| Compound | Space group | System | Method | Surface energy [J/m²] |
|---|---|---|---|---|
| PbPr₂Se₄ | I4̄2d | (110) face | r2SCAN | 0.54 |